Q: What does GGA-PBEsol give for AgCuCdGeSe4 [No. 82]?
A: The unit cell volume (Z = 2) is 385.4 Å³.